DFT results

r²SCAN run on AgScW2O8 (space group P1) finished: electron mass (at 14° from [111]) = 1.6 m_e, electron mass (at 19° from b) = 3.5 m_e, electron mass (at 16° from [1−1−1]) = 9.6 m_e
r2SCAN+rVV10 shifted to the HSE06 gap run on Fr2UO2S2 (space group C2/m) finished: theoretical onset above band gap = 0.13 eV, onset of direct absorption at 10 per μm = 2.90 eV, direct absorption at 589 nm = 0.00 per μm, efficiency of an ideal solar cell 0.5 μm thick by direct absorption = 7.5 %
DD-RSH-CAM run on trigonal ordered Ge0.75Si0.25O2 (space group P3221), point defect Al(Si) (remark: further charges may be stable) finished: zero phonon line (electron capture at charge 0) = 5.60 eV, relaxation energy (electron capture at charge 0) = 1.66 eV, mean phonon energy (electron capture at charge 0) = 71 meV, lower bound on the Huang Rhys factor (electron capture at charge 0) = 23.3, classical barrier to nonradiative capture (electron capture at charge 0) = 2.33 eV, emission peak if radiative (electron capture at charge 0) = 3.93 eV
MS-PBEl run on hexagonal NiCo6Ge (space group P-6m2) finished: net moment = 1.27 μB/atom
r²SCAN run on orthorhombic Sr3Zn3In (010) (space group Cmcm), outermost layer 2 Sr, subsurface Zn finished: surface energy = 0.59 J/m2
r²SCAN run on monoclinic Nb3AuSn (space group P21/m) finished: colour CIELAB (L*) = 79, colour CIELAB (a*) = 1, colour CIELAB (b*) = 2, colour CIELAB (C*) = 2
HSE06 run on monoclinic Na2MnSiO4(CO3) (space group P21/m) finished: theoretical band gap = 3.41 eV
SevenNet-l3i5 (machine-learned potential) run on tetragonal YGa2AlN4 (space group I-4) finished: shear modulus (Hill average) = 56.00 GPa, Young's modulus (Hill average) = 149.3 GPa, elastic constant C11 = 207.1 GPa, elastic constant C12 = 125.0 GPa, elastic constant C13 = 129.0 GPa, elastic constant C33 = 171.0 GPa
r2SCAN+rVV10 with HSE06 band edges run on Sr3GeO (space group Pnma), Li on Sr's site, site 8d at 0.22 0.03 0.72, in the growth that favours it most finished: formation energy with Fermi level in mid gap = 0.48 eV
r²SCAN run on hexagonal YMg3Ag2 (space group P63/mmc) finished: states at the Fermi level = 0.64 per eV per atom
r²SCAN run on monoclinic Ho5CuS4 (space group C2/m) (remark: 4f moments left out) finished: net moment = 0.00 μB/atom
r2SCAN+rVV10 run on monoclinic Ta4WSe10 (space group Cm) finished: volume = 21.9 Å³/atom